DFT-HSE06 gives SrTlO6Br in P312, trigonal a computed band gap Eg of 2.63 eV.
DFT-r2SCAN predicts that LaNiAl in P-62m, hexagonal has a computed band gap Eg of 0.00 eV. Measurements on LaNiAl (phase not stated) find a band gap of 0 eV (a metal, no gap).
DFT-r2SCAN gives MgMnPd14 in P4/mmm a computed band gap Eg of 0.00 eV.
DFT-r2SCAN predicts that Y3SiH4 in P4/mmm, tetragonal has a computed band gap Eg of 0.00 eV.